DFT results

r2SCAN+U shifted to the HSE06 gap predicts that Ba5Co5O14 (C2) has a refractive index at 589 nm (at 7° from a) of 2.46, a refractive index at 589 nm (along b) of 2.47 and a refractive index at 589 nm (nearly perpendicular to the ab plane) of 2.59.
r2SCAN+rVV10 shifted to the HSE06 gap predicts that GaSbS3 (P2_1/c) has a refractive index at 589 nm (nearly perpendicular to the ab plane) of 2.83, a refractive index at 589 nm (along b) of 2.94 and a refractive index at 589 nm (at 5° from a) of 3.07.
r2SCAN+rVV10 shifted to the HSE06 gap gives Tl4AtBr3 (Cmmm) a refractive index at 589 nm (along a) of 2.50, a refractive index at 589 nm (along b) of 2.49 and a refractive index at 589 nm (along c) of 2.50.
r2SCAN shifted to the HSE06 gap predicts that Li2SnP2O7 (P-1) has a refractive index at 589 nm (at 24° from a) of 1.75, a refractive index at 589 nm (at 26° from b) of 1.76 and a refractive index at 589 nm (at 37° from c) of 1.77.
r2SCAN+U shifted to the HSE06 gap predicts that Sr4Fe2WMoO12 (P-1) has a refractive index at 589 nm (at 32° from c) of 0.67, a refractive index at 589 nm (nearly perpendicular to the bc plane) of 1.71 and a refractive index at 589 nm (at 31° from b) of 1.94.
r2SCAN+rVV10 shifted to the HSE06 gap predicts that In2AlCrTe6 (C2/c) has a refractive index at 589 nm (nearly perpendicular to the bc plane) of 3.53, a refractive index at 589 nm (at 9° from c) of 3.93 and a refractive index at 589 nm (along b) of 4.12.
r2SCAN+rVV10 shifted to the HSE06 gap predicts that BaAgVS4 (P2_1/m) has a refractive index at 589 nm (at 25° from a) of 3.23, a refractive index at 589 nm (along b) of 3.23 and a refractive index at 589 nm (at 43° from c) of 3.45.
r2SCAN+rVV10 shifted to the HSE06 gap gives C13H11N7O3 (P2/c) a refractive index at 589 nm (at 47° from a) of 1.49, a refractive index at 589 nm (along b) of 1.92 and a refractive index at 589 nm (at 33° from c) of 2.09.
r2SCAN shifted to the HSE06 gap gives Sr2GeAsN (P2_1/m) a refractive index at 589 nm (at 11° from c) of 3.05, a refractive index at 589 nm (at 29° from a) of 3.89 and a refractive index at 589 nm (along b) of 4.16.
r2SCAN+rVV10 shifted to the HSE06 gap predicts that Na3Mn2Se4 (C2/c) has a refractive index at 589 nm (at 17° from a) of 2.09, a refractive index at 589 nm (along b) of 2.41 and a refractive index at 589 nm (at 14° from c) of 2.79.
r2SCAN shifted to the HSE06 gap gives AgPbSeF (P4/nmm) a refractive index at 589 nm (across c) of 3.63 and a refractive index at 589 nm (along c) of 2.94.
r2SCAN shifted to the HSE06 gap predicts that Ba3ZnTa2O9 (P-3m1) has a refractive index at 589 nm (across c) of 2.11 and a refractive index at 589 nm (along c) of 2.10.
r2SCAN+rVV10 shifted to the HSE06 gap gives SrLaCuTeS2 (Cmcm) a refractive index at 589 nm (along a) of 2.75, a refractive index at 589 nm (along b) of 2.63 and a refractive index at 589 nm (along c) of 2.76.
r2SCAN shifted to the HSE06 gap gives Hf2Pd2GaBi (I-42d) a refractive index at 589 nm (across c) of 4.98 and a refractive index at 589 nm (along c) of 5.40.
r2SCAN+rVV10 shifted to the HSE06 gap gives KCaTbBr6 (P-31c) a refractive index at 589 nm (across c) of 1.78 and a refractive index at 589 nm (along c) of 1.77.
r2SCAN shifted to the HSE06 gap + SOC gives Cs2KAlBi2 (Ibam) a refractive index at 589 nm (along a) of 3.13, a refractive index at 589 nm (along b) of 3.08 and a refractive index at 589 nm (along c) of 3.69.
r2SCAN+rVV10 shifted to the HSE06 gap gives LiHgCl3 (Cmc2_1) a refractive index at 589 nm (along a) of 1.93, a refractive index at 589 nm (along b) of 1.94 and a refractive index at 589 nm (along c) of 1.95.
r2SCAN+U shifted to the HSE06 gap predicts that LiBaTiF6 (C2/c) has a refractive index at 589 nm (at 15° from a) of 1.47, a refractive index at 589 nm (along b) of 1.48 and a refractive index at 589 nm (at 15° from c) of 1.49.
r2SCAN shifted to the HSE06 gap gives KAcSnO4 (I4mm) a refractive index at 589 nm (across c) of 1.93 and a refractive index at 589 nm (along c) of 1.96.
r2SCAN shifted to the HSE06 gap predicts that K2(O2)F2 (P2_1/c) has a refractive index at 589 nm (perpendicular to the bc plane) of 1.34, a refractive index at 589 nm (along b) of 1.34 and a refractive index at 589 nm (along c) of 1.43.
r2SCAN shifted to the HSE06 gap gives Mn(BH4)2 (I4_1/acd) a refractive index at 589 nm (across c) of 1.72 and a refractive index at 589 nm (along c) of 1.75.
r2SCAN shifted to the HSE06 gap gives roterbärite (BiCuPdSe3) a refractive index at 589 nm (along a) of 4.20, a refractive index at 589 nm (along b) of 4.45 and a refractive index at 589 nm (along c) of 4.57.
r2SCAN+rVV10 shifted to the HSE06 gap predicts that Ba2SmInTe5 (Cmc2_1) has a refractive index at 589 nm (along a) of 3.21, a refractive index at 589 nm (along b) of 2.96 and a refractive index at 589 nm (along c) of 3.24.
r2SCAN+rVV10 shifted to the HSE06 gap gives K4Ho3BiTe8 (R-3m) a refractive index at 589 nm (across c) of 3.17 and a refractive index at 589 nm (along c) of 2.73.